Simulation summary

| compound | symmetry | theory | remark | result |
|---|---|---|---|---|
| trigonal CsCdGaCl₆ | P312 | MS-B86bl | - | conventional cell volume (9 atoms) 312.3 Å³ |
| tetragonal LuSiGeNbO₈ | I-4m2 | MACE-MPA-0 (machine-learned potential) | - | cell volume V (24 atoms) 278.4 Å³ |
| orthorhombic AgAu₂ | Immm | EAM (force field) | - | unit cell volume (Z = 2) 100.7 Å³ |
| hexagonal TaP | P-6m2 | SevenNet-0 (machine-learned potential) | - | unit cell volume 31.82 Å³; number of atoms in the cell 2 |
| orthorhombic Zr₂NbCo₂ | Immm | DFT-HSE06 | - | unit-cell volume 166.3 Å³; number of atoms in the cell 10 |
| ZrCo6Si6 | P6/mmm | MACE-MPA-0 (machine-learned potential) | - | volume of the conventional unit cell 156.7 Å³; number of atoms in the cell 13; volume per atom 12.05 Å³ |
| orthorhombic BaYGe₂ | Cmcm | DFT-r2SCAN | - | unit cell volume 1355 Å³; number of atoms in the cell 48; volume per atom 28.23 Å³ |
| tetragonal Cs₄RuO₄ | I4/m | r2SCAN+D3(BJ)-ATM | not the ground state | unit-cell volume (18 atoms) 435.1 Å³ |
| rhombohedral LuScCS | R3m | DFT-r2SCAN | - | conventional cell volume (hexagonal axes, 12 atoms) 195.4 Å³ |
| tetragonal Er₂NiRuSn₂SiTe | P4/nmm | DFT-r2SCAN | - | unit cell volume 338.1 Å³; number of atoms in the cell 16 |
| LiIBr2 | R-3m | DFT-HSE06 | - | unit cell volume (hexagonal axes, 12 atoms) 383.1 Å³; volume per atom 31.93 Å³ |
| monoclinic AuCuIn₂Sn₄ | P2/m | PET-OMat-S (machine-learned potential) | doubtful: it relaxed to a cell whose proportions differ from the given one's by over 8% | unit-cell volume 207.4 Å³; number of atoms in the cell 8 |